Crystal, Symmetry, Theory, Result
Sn2Pb9Si, P3m1, DFT-r2SCAN, unit-cell volume 466.5 Å³; number of atoms in the cell 12; volume per atom 38.87 Å³
SiSn, P3m1, DFT-PBE, cell volume 166.9 Å³; number of formula units Z 3; volume per atom 27.82 Å³
Li2AuAs, P6_3/mmc, r²SCAN+SOC, unit cell volume (Z = 2) 134.0 Å³
CaMgGe2O6, R3, DFT-r2SCAN, "cell volume V (hexagonal axes, Z = 3) 317.4 Å³"
Tc4Mn3B3, Cmc2_1, DFT-PBE, volume of the unit cell (40 atoms) 436.0 Å³
TaCoRu2, Fm-3m, DFT-r2SCAN, unit cell volume (Z = 4) 228.2 Å³; volume per atom 14.26 Å³
BiSbTe3, Pnma, DFT-r2SCAN, conventional cell volume 727.4 Å³; number of formula units Z 4
HfZr3Ni2Ge2Si2, Cm, DFT-r2SCAN, unit cell volume 324.7 Å³; number of formula units Z 2; volume per atom 16.24 Å³
Sr3Nb2VO9, P-3m1, r²SCAN+U, unit-cell volume (Z = 1) 192.6 Å³
ZrTeSe, P21/m, DFT-HSE06, volume of the unit cell (6 atoms) 188.9 Å³; volume per atom 31.48 Å³
InGa3P3As, R3m, r²SCAN+D4, unit cell volume (hexagonal axes) 526.2 Å³; number of formula units Z 3
Ga2O3, C2/m, DFT-PBEsol, cell volume V 330.8 Å³; number of formula units Z 6
ZrV3C4, Pmmm, DFT-r2SCAN, unit cell volume 79.77 Å³; number of atoms in the cell 8
Rb2In2PbSn, P4mm, DFT-r2SCAN, cell volume V (6 atoms) 220.2 Å³
Sc2TiN, Immm, r²SCAN+rVV10, cell volume V (8 atoms) 134.8 Å³
BaMnO2, I-42d, DFT-r2SCAN, unit-cell volume 263.7 Å³; number of atoms in the cell 16